DFT results

CsK2PuCl6 [R3] by HSE06 -> theoretical smallest valence-to-conduction band separation at the same k-point 3.77 eV
YGa contact to β-Ga2O3(001) by r2SCAN with HSE06 band edges (remark: this method failed its lab check) -> n-type SBH -0.03 eV, p-type SBH 4.22 eV
orthorhombic Ba3Dy2P4S16 [Pbcn] by r2SCAN0 -> heat of formation -1.46 eV atom⁻¹
orthorhombic HfNb2Ga [Cmcm] by r2SCAN -> Hf-5d N(E_F) per eV per Hf atom 0.95, Nb-4d N(E_F) per eV per Nb atom 0.82, Ga-4s N(E_F) per eV per Ga atom 0.030, Ga-4p N(E_F) per eV per Ga atom 0.30
CO2 [Pbcn], at 4 GPa by r2SCAN+D4 -> theoretical E_g 7.50 eV
cubic BaIrSb [P2_13] by r2SCAN+rVV10 -> Ba-5d N(E_F) per eV per Ba atom 0.16, Ir-5d N(E_F) per eV per Ir atom 0.25, Sb-5s N(E_F) per eV per Sb atom 0.011, Sb-5p N(E_F) per eV per Sb atom 0.20
monoclinic BaAs3 [C2/m] by r2SCAN+rVV10 -> plasma frequency ω_p 0.87 eV, square root of the mean-square Fermi velocity 3.55 ×10⁵ m/s, bulk resistivity × electron mean free path 244 ×10⁻¹⁶ Ω m², smallest principal plasma frequency 0.44 eV, ω_p,max 1.22 eV, ρ × λ (best axis) 132 ×10⁻¹⁶ Ω m²
orthorhombic La3FeO7 [Cmcm] by r2SCAN -> magnetic moment 0.27 μB/atom
hexagonal ZrCuGa [P6_3/mmc] by LDA -> average volume per atom 15.7 Å^3/atom
orthorhombic ordered CsK0.5Rb0.5Se0.25S0.75 [Fmm2] by PET-MAD-S 1.6+D3(BJ) (machine-learned potential) -> bulk modulus 17 GPa
tetragonal Ta5VIr2 [P-4m2] by r2SCAN -> G 133 GPa, Young's modulus of elasticity 341 GPa, Poisson's ratio 0.28, volumetric mass density 16.9 g cm⁻³, bulk modulus under hydrostatic loading 257 GPa, universal anisotropy index A^U 0.46
Al0.25Ga0.75N/GaN on Mg0.125Zn0.875O(0001) by HSE06 + spin-orbit coupling (remark: this method failed a lab check: barrier for holes) -> E_v(Al0.25Ga0.75N) - E_v(GaN) -0.138 eV
HfZrRu2Sb2 [P-4m2] by PBEsol -> lowest optical phonon frequency at Γ (imaginary shown as negative) 92.26 cm^-1
monoclinic Ni5O8 [P2/m] by r2SCAN+U -> volumetric mass density 5.27 g cm⁻³, E_hull (compound itself excluded from the hull) 95 meV per atom
orthorhombic CsLaMgTe3 [Cmcm] by HSE06 -> theoretical smallest valence-to-conduction band separation at the same k-point 2.70 eV
AuBe on amorphous ZrO2 by r2SCAN with HSE06 band edges (remark: a learned potential made the glass; doubtful) -> p-type SBH 3.95 eV